Calculated properties

Calculations on CsCu4S3 (P4/mmm) with r²SCAN yield a unit cell volume of 151.0 Å³ and a number of formula units Z of 1.
With rev-vdW-DF2, we obtain for AlTaSe2S2 (P-1) a volume of the unit cell of 260.7 Å³, a number of formula units Z of 2 and a volume per atom of 21.72 Å³.
With r²SCAN, we obtain for NaTbSi2O6 (P-1) a unit cell volume (Z = 3) of 423.9 Å³ and a volume per atom of 14.13 Å³.
With LDA, we obtain for OsFe3B8 (Amm2) a conventional cell volume (24 atoms) of 185.9 Å³.
With SevenNet-0 (machine-learned potential), we obtain for Y3Zn2Al (C2/m) a volume of the conventional unit cell of 279.1 Å³ and a number of atoms in the cell of 12.
With r2SCAN+rVV10, we obtain for LaO (P-3m1) a unit-cell volume (Z = 8) of 295.4 Å³ and a volume per atom of 18.46 Å³.
With MACE-MPA-0 (machine-learned potential), we obtain for HgSnSTe (R3m) a unit cell volume (hexagonal axes) of 323.7 Å³, a number of formula units Z of 3 and a volume per atom of 26.97 Å³.
Calculations on RbZn2Sb2 (P-3m1) with r²SCAN yield a volume of the unit cell (5 atoms) of 148.6 Å³.
With r2SCAN+rVV10, we obtain for MoSeTe (Cm) a volume of the unit cell (Z = 8) of 558.7 Å³.
Calculations on Mo4IrPt3 (Amm2) with r²SCAN yield a volume of the conventional unit cell of 240.2 Å³ and a number of atoms in the cell of 16.
With r²SCAN, we obtain for AuCu (Pm-3m) a conventional cell volume (2 atoms) of 29.04 Å³.
With GGA-PBEsol, we obtain for Lu5Co3 (P4/ncc) a volume of the unit cell (Z = 4) of 622.7 Å³.